Computed values

tetragonal Ca2Sb (space group I4/mmm, tetragonal), substitutional germanium impurity at the antimony site (GeSb), in the growth that favours it most by r2SCAN+rVV10 with HSE06 band edges (remark: further charges may be stable) => formation energy with Fermi level in mid gap 0.61 eV
triclinic SrSi7P10 (space group P1, triclinic), substitutional oxygen impurity at the phosphorus site (OP), site 1a at 0.55 0.16 0.91, in the growth that favours it most by r2SCAN with HSE06 band edges => formation energy with Fermi level in mid gap 0.50 eV
monoclinic AgZnPO4 (space group P2_1, monoclinic), interstitial hydrogen (H_i), in equilibrium with the phases into which the crystal would decompose by r2SCAN with HSE06 band edges => formation energy with Fermi level in mid gap 1.08 eV
Ba2BN2F (space group Pnma), Be on B's site, in the growth that favours it most by r2SCAN with HSE06 band edges => formation energy with Fermi level in mid gap 1.06 eV
triclinic Te2O3F2 (space group P-1, triclinic), oxygen monovacancy (VO), site 2i at 0.39 0.15 0.07, in the growth that favours it most by r2SCAN+rVV10 with HSE06 band edges (remark: further charges may be stable) => formation energy with Fermi level in mid gap 1.28 eV
CuAlGeS4 (space group I-4), interstitial H, in the growth that favours it most by r2SCAN with HSE06 band edges => formation energy with Fermi level in mid gap 1.59 eV
Zn2Ge2As3P (space group C2), Sb on Ge's site, in the growth that favours it most by r2SCAN with HSE06 band edges => formation energy with Fermi level in mid gap 1.00 eV
monoclinic Al4GeO8 (space group C2/m, monoclinic), substitutional nitrogen impurity at the oxygen site (NO), site 4i at 0.44 0 0.08, in the growth that favours it most by r2SCAN with HSE06 band edges (remark: further charges may be stable) => formation energy with Fermi level in mid gap 2.77 eV
monoclinic AgIn(SO4)2 (space group C2/m, monoclinic), substitutional tin impurity at the indium site (SnIn), in the growth that favours it most by r2SCAN with HSE06 band edges => formation energy with Fermi level in mid gap 0.63 eV
apatite-type Sr5V3O12F, substitutional lanthanum impurity at the strontium site (La_Sr), site 4f at 1/3 2/3 0.0, in the growth that favours it most by r2SCAN with HSE06 band edges (remark: further charges may be stable) => formation energy with Fermi level in mid gap -1.11 eV
Bi3GaS6 (space group Cmc21), S vacancy, site 8b at 0.16 0.03 0.29, in the growth that favours it most by r2SCAN+rVV10 with HSE06 band edges (remark: further charges may be stable) => formation energy with Fermi level in mid gap 0.18 eV
tetragonal AgZn2GaSe4 (space group I-42m, tetragonal), substitutional lithium impurity at the zinc site (LiZn), in the growth that favours it most by r2SCAN with HSE06 band edges => formation energy with Fermi level in mid gap 0.07 eV
monoclinic K3Sm(PO4)2 (space group P2_1/m, monoclinic), samarium monovacancy (VSm), in the growth that favours it most by r2SCAN with HSE06 band edges (remark: further charges may be stable; By its imaginary polar vibration the perfect crystal would distort at 0 K, and these numbers are for the undistorted form) => formation energy with Fermi level in mid gap -0.45 eV
cubic BiCoSe (space group P2_13, cubic), selenium monovacancy (VSe), in the growth that favours it most by r2SCAN with HSE06 band edges => formation energy with Fermi level in mid gap 2.28 eV
CdGa4As4S (space group R3m), F on S's site, in the growth that favours it most by r2SCAN with HSE06 band edges => formation energy with Fermi level in mid gap 0.86 eV
beta-GaS (space group P6_3/mmc, hexagonal), substitutional chlorine impurity at the sulfur site (ClS), in the growth that favours it most by r2SCAN+rVV10 with HSE06 band edges => formation energy with Fermi level in mid gap 1.14 eV